Computed values

[r2SCAN+rVV10] Tl(0001) on Mo2C(110) (ζ-Fe2N structure): interface separation energy = 2.07 J/m², effective work of adhesion min(W_sep, 2γ_metal) = 0.938 J/m², wetting angle = 0 degrees, equilibrium interface separation d_eq = 1.89 Å
[r2SCAN+rVV10] CeO2(111) [Fm-3m] deposited on WSe2(0001) [P63/mmc]: work of separation per unit area = 0.362 J/m², shortest nearest-neighbor distance across the interface = 3.05 Å, interface dipole = 0.0489 eV
[r2SCAN+rVV10] BaTiO3(110) [P4mm] deposited on Mg2Si(110) [Fm-3m], lattice match 3: work of separation per unit area = 1.47 J/m², shortest nearest-neighbor distance across the interface = 1.77 Å, interface dipole = -0.285 eV
[r2SCAN+rVV10] Pm-3m PdCu3(100) on P21/c TaON(100) (remark: this method failed a lab check: work of separation): work of separation per unit area = 1.62 J/m²